Computed values

We ran r²SCAN on AgCuSn6 (space group R-3) and found that its bulk elastic modulus is 58 GPa.
When AgNPtSr2 (space group P4/mmm) is calculated with r²SCAN, the bulk elastic modulus is 68 GPa.
When MgGa4O7 (space group C2/c) is calculated with MACE-MPA-0+D3(BJ) (machine-learned potential), the bulk elastic modulus is 111 GPa.
When La3Ta2N5Se2 (space group I4/mmm) is calculated with r²SCAN, the bulk elastic modulus is 125 GPa.
When TaW2Mo5 (space group I4/mmm) is calculated with GGA-PBEsol, the bulk elastic modulus is 284 GPa.
When K2VO(P2O7) (space group P4bm) is calculated with r2SCAN+U, the bulk elastic modulus is 56 GPa.
We ran r²SCAN on Hg2Pd5Y (space group I4/mmm) and found that its bulk elastic modulus is 131 GPa.
We ran r²SCAN on Ga2PdRhSr (space group I-4m2) and found that its bulk elastic modulus is 78 GPa.
We ran r²SCAN on RuSrY3 (space group P63/mmc) and found that its bulk elastic modulus is 32 GPa.
We ran r²SCAN on Na2Cu(OH)4 (space group Pna21) and found that its bulk elastic modulus is 41 GPa.
When B2MoO6 (space group Pmn21) is calculated with r²SCAN, the bulk elastic modulus is 14 GPa.
We ran r²SCAN on Au4HfMg (space group C2/m) and found that its bulk elastic modulus is 134 GPa.
We ran r²SCAN on GaMnNi3 (space group C2/c) and found that its bulk elastic modulus is 174 GPa.
We ran r²SCAN on FeRu3 (space group Pm-3m) and found that its bulk elastic modulus is 255 GPa.
We ran r²SCAN on AgHf4N3 (space group R-3m) and found that its bulk elastic modulus is 198 GPa.
We ran r²SCAN on Al2CoFeHf2Rh2 (space group P-4m2) and found that its bulk elastic modulus is 191 GPa.